Computed values

PW91 gives orthorhombic titanium tantalum germanide (TiTaGe₂) [Pmm2] a unit cell volume (4 atoms) of 66.65 Å³. r2SCAN+U gives Na2MnCr2O6 [C2/m] a conventional cell volume of 239.4 Å³ and a number of formula units Z of 2. MACE-MPA-0 (machine-learned potential) gives orthorhombic potassium lanthanum zirconium oxide (KLaZr₂O₆) [Amm2] a volume of the conventional unit cell (20 atoms) of 294.9 Å³. r2SCAN meta-GGA gives Y2Ru6Al3B [P-6m2] a unit cell volume of 192.0 Å³ and a number of formula units Z of 1.